Task: estimate the r2SCAN result for K3GdNb2O8 (P-3m1, #164).
Answer: magnetic moment at the Gd site 6.85 Bohr magnetons

Task: estimate the r2SCAN result for HT-clinoenstatite MgSiO3.
Answer: n-type DOS effective mass 0.45 m₀, effective density of states in the conduction band at 300 K 7.5e+18 per cm³, energy difference between the first and second conduction bands 3.06 eV, mh 4.3 m₀, mh* (DOS) 4.5 m₀ and VB effective density of states at 300 K 2.4e+20 per cm³

Q: What does r2SCAN give for Sc6AuGa5 (Cmmm, #65)?
A: The shear elastic modulus is 32.9 GPa, the elastic modulus is 87.7 GPa, the Poisson's ratio ν is 0.33, the theoretical density is 5.98 g/cm^3, the bulk modulus −V(∂P/∂V) is 88.6 GPa and the universal anisotropy is 5.1.

Q: What does HSE06 give for a sulfur vacancy in CuAlGeS4 (I-4, #82)?
A: The (0/+2) charge transition level above the VBM is 0.59 eV and the (0/+2) charge transition level below the CBM is 2.39 eV.

Task: estimate the r2SCAN result for the (101) surface of Ti5CuSb2 (I4/mcm) (ending in Ti over Sb).
Answer: work function Φ 3.77 eV

Q: What does HSE06 give for Rb3ScNb2O8 (P-3m1, #164)?
A: The computed direct gap Eg^dir is 5.76 eV and the computed Eg^SOC is 5.59 eV.

Task: estimate the r2SCAN result for BaVCl6 (R-3, #148) (parallel spins).
Answer: net spin moment 0.12 Bohr magnetons per atom

Q: What does r2SCAN give for Ta2Nb2P3S (P-6m2, #187) (partner: Cu(111))?
A: The r2SCAN work of adhesion to Cu(111) is 1.24 J/m², the wetting ratio Wad/2γ with Cu(111) (r²SCAN) is 0.39 and the r2SCAN interface energy with Cu(111) is 1.92 J/m².

Task: estimate the r²SCAN+rVV10 shifted to the HSE06 gap result for Cs6MgCl8 (Fm-3m, #225).
Answer: RI (long-wavelength limit) 1.55, optical permittivity ε_opt 2.41, n at 589 nm 1.57, Abbe number (νd) 49, direct absorption onset at α = 1 μm⁻¹ 5.58 eV and computed optical absorption onset relative to Eg 0.12 eV

Q: What does r2SCAN give for Ti6O (Cmmm, #65)?
A: The average O Bader charge is -1.49 e.

Q: What does r2SCAN give for HfCuSn (P63mc, #186)?
A: The imaginary part of the interband dielectric function at 3 eV is 14 and the imaginary part of the interband dielectric function at 5 eV is 11.

Task: estimate the r2SCAN result for Co5CuAl6 (Cmmm, #65) (remark: doubtful).
Answer: atomic volume 11.7 Å3/atom

Task: estimate the r²SCAN+rVV10 result for the (001) surface plane of ZnIn2TeSe3 (P1, #1) (outermost layer half a layer of In, subsurface Te, from the bulk band edges).
Answer: E_vac − E_CBM 4.24 eV

Q: What does r2SCAN give for LaPd4Zn2Al (R-3m, #166)?
A: The atomic volume is 17.4 Å3/atom.

Q: What does optB86b-vdW give for orthorhombic BaBr2?
A: The E_f is -2.33 eV per atom.
Measurements on it find a formation enthalpy of -750 kJ/mol.

Task: estimate the r2SCAN result for ZrSn3F10 (Cmcm, #63).
Answer: atomic volume 14.9 Å3/atom

Q: What does r2SCAN give for Ca3AuGa3Sn2 (P-62m, #189)?
A: The bare intraband plasma frequency ħω_p is 3.17 eV, the minimum unscreened plasma energy over polarizations is 2.97 eV, the lowest plasmon excitation energy is 13.28 eV, the plasmonic FOM (−Re ε/Im ε) at 633 nm is 0.08, the solar absorptance at zero transmittance is 39 % and the luminous transmittance T_lum for a 10 nm thin film is 16 %.

Q: What does r2SCAN give for Ti2GaN (R3m, #160) (remark: metallic, and in good metals electrons carry most of the heat)?
A: The carrier thermal conductivity at 300 K according to the Wiedemann–Franz law is 31 W/mK, the K/G is 1.42, the longitudinal sound velocity is 7.55 km s⁻¹, the transverse elastic wave velocity vt is 4.56 km s⁻¹, the mean sound speed is 5.04 km s⁻¹, the Debye temperature is 639 K and the minimum lattice thermal conductivity κ_min is 1.7 W/mK.

Q: What does r2SCAN give for CaMg4Zn2 (R-3m)?
A: The resistivity–mean free path product along the worst axis is 17.3 ×10⁻¹⁶ Ω m².

Q: What does HSE06 give for ordered AgNbSe0.5S2.5 (Cm, #8) (remark: doubtful)?
A: The computed energy gap is 0.27 eV.

Q: What does r2SCAN give for a calcium-on-gallium substitution adjacent to a beryllium-on-gallium substitution in beta-Ga2O3 (C2/m, #12) (remark: the host may rearrange around Be_Ga–Ca_Ga(+1))?
A: The (0/+1) charge transition level above the VBM is -0.04 eV.

Q: What does r2SCAN give for HfTi2Pd4Sb4 (I-42m)?
A: The energy above the convex hull is 5 meV/atom, the cohesive energy Ec is 4.53 eV per atom, the theoretical density is 8.27 g/cm^3 and the heat of formation with spin-orbit effects included is -0.680 eV per atom.

Q: What does HSE06 give for Al on Ti's site in ilmenite-type ZnTiO3 (R-3)?
A: The (+1/+2) charge transition level above the VBM is 0.43 eV, the (+1/+2) charge transition level below the CBM is 4.45 eV, the (-1/+1) charge transition level above the VBM is 0.97 eV and the (-1/+1) charge transition level below the CBM is 3.91 eV.

Task: estimate the HSE06 result for the (010) surface plane of TiV2WN2 (Imm2, #44) (4.2 Å thick film).
Answer: computed energy gap 0.00 eV